Computed values

DFT (r2SCAN) gives Heusler MgNi₂In in Fm3̄m an energy above hull (E_hull) of 15 meV atom⁻¹, a cohesive energy of the solid of 3.54 eV/atom, a DOS(EF) of 0.57 per eV per atom, a bare linear specific-heat coefficient γb of 5.36 mJ/(mol K²) and a crystal density of 7.44 g/cm³.

DFT (r2SCAN) gives Ca₈GaSn₂ in C2/m an energy above hull (E_hull) of 52 meV atom⁻¹, a cohesive energy of the solid of 2.85 eV/atom, a DOS(EF) of 0.44 per eV per atom, a bare linear specific-heat coefficient γb of 11.4 mJ/(mol K²), a crystal density of 2.93 g/cm³ and a formation energy per atom including spin-orbit coupling of -0.483 eV/atom.

DFT (r2SCAN) predicts that Ca₂Pd₃Ga₂ in C2/m has an energy above hull (E_hull) of 69 meV atom⁻¹, a cohesive energy of the solid of 3.90 eV/atom, a DOS(EF) of 0.41 per eV per atom, a bare linear specific-heat coefficient γb of 6.72 mJ/(mol K²) and a crystal density of 6.55 g/cm³.

r²SCAN+rVV10 predicts that La₃InSe₂ in Immm has an energy above hull (E_hull) of 51 meV atom⁻¹, a cohesive energy of the solid of 5.14 eV/atom, a DOS(EF) of 0.29 per eV per atom, a bare linear specific-heat coefficient γb of 4.20 mJ/(mol K²) and a crystal density of 6.26 g/cm³.

DFT (r2SCAN) gives La₃PN₅ in I4/mcm an energy above hull (E_hull) of 0.0 meV atom⁻¹, a cohesive energy of the solid of 5.74 eV/atom, a DOS(EF) of 0.32 per eV per atom, a bare linear specific-heat coefficient γb of 6.84 mJ/(mol K²) and a crystal density of 6.61 g/cm³.

DFT (r2SCAN) predicts that BaZnIn₂Sn in I4mm has an energy above hull (E_hull) of 7 meV atom⁻¹, a cohesive energy of the solid of 2.80 eV/atom, a DOS(EF) of 0.21 per eV per atom, a bare linear specific-heat coefficient γb of 2.50 mJ/(mol K²), a crystal density of 6.58 g/cm³ and a formation energy per atom including spin-orbit coupling of -0.486 eV/atom.

DFT (r2SCAN) predicts that Zr₂Ti₂Co₂In₅ in P2/m has an energy above hull (E_hull) of 41 meV atom⁻¹, a cohesive energy of the solid of 4.17 eV/atom, a DOS(EF) of 0.35 per eV per atom, a bare linear specific-heat coefficient γb of 9.1 mJ/(mol K²) and a crystal density of 7.66 g/cm³.

DFT (r2SCAN) predicts that L10 PtZn has an energy above hull (E_hull) of 0.0 meV atom⁻¹, a cohesive energy of the solid of 4.21 eV/atom, a DOS(EF) of 0.21 per eV per atom, a bare linear specific-heat coefficient γb of 0.98 mJ/(mol K²), a crystal density of 15.29 g/cm³ and a formation energy per atom including spin-orbit coupling of -0.599 eV/atom.

r²SCAN+U+rVV10 predicts that KNiFe₂Cl₈ in C2/m has an energy above hull (E_hull) of 95 meV atom⁻¹, a DOS(EF) of 0.62 per eV per atom, a bare linear specific-heat coefficient γb of 17.4 mJ/(mol K²) and a crystal density of 2.72 g/cm³.

DFT (r2SCAN) gives Y₅Rh₄Si₁₀ in P4/mbm an energy above hull (E_hull) of 50 meV atom⁻¹, a cohesive energy of the solid of 5.60 eV/atom, a DOS(EF) of 0.38 per eV per atom, a bare linear specific-heat coefficient γb of 16.9 mJ/(mol K²) and a crystal density of 5.60 g/cm³.

DFT (r2SCAN) gives LaScSe₂ in R3m an energy above hull (E_hull) of 59 meV atom⁻¹, a cohesive energy of the solid of 5.24 eV/atom, a DOS(EF) of 0.34 per eV per atom, a bare linear specific-heat coefficient γb of 3.16 mJ/(mol K²) and a crystal density of 5.81 g/cm³.

DFT (r2SCAN) predicts that Ca₄CuAl₃ in Pmm2 has an energy above hull (E_hull) of 65 meV atom⁻¹, a cohesive energy of the solid of 3.08 eV/atom, a DOS(EF) of 0.57 per eV per atom, a bare linear specific-heat coefficient γb of 10.72 mJ/(mol K²) and a crystal density of 2.34 g/cm³.

DFT (r2SCAN) predicts that TiNbAuGa in Pmmm has an energy above hull (E_hull) of 84 meV atom⁻¹, a cohesive energy of the solid of 4.74 eV/atom, a DOS(EF) of 0.53 per eV per atom, a bare linear specific-heat coefficient γb of 5.04 mJ/(mol K²), a crystal density of 10.26 g/cm³ and a formation energy per atom including spin-orbit coupling of -0.419 eV/atom.

DFT (r2SCAN) predicts that Mg₂FeRuP₂ in Ibam has an energy above hull (E_hull) of 119 meV atom⁻¹, a cohesive energy of the solid of 4.05 eV/atom, a DOS(EF) of 0.50 per eV per atom, a bare linear specific-heat coefficient γb of 7.02 mJ/(mol K²) and a crystal density of 4.98 g/cm³.

DFT (r2SCAN) predicts that Sr₃Al in Pnma has an energy above hull (E_hull) of 43 meV atom⁻¹, a cohesive energy of the solid of 2.33 eV/atom, a DOS(EF) of 0.33 per eV per atom, a bare linear specific-heat coefficient γb of 3.16 mJ/(mol K²) and a crystal density of 2.75 g/cm³.

r²SCAN+rVV10 gives Y₈Sn₃BiTe₄ in R3̄m an energy above hull (E_hull) of 2 meV atom⁻¹, a cohesive energy of the solid of 4.93 eV/atom, a DOS(EF) of 0.18 per eV per atom, a bare linear specific-heat coefficient γb of 7.0 mJ/(mol K²), a crystal density of 6.19 g/cm³ and a formation energy per atom including spin-orbit coupling of -1.322 eV/atom.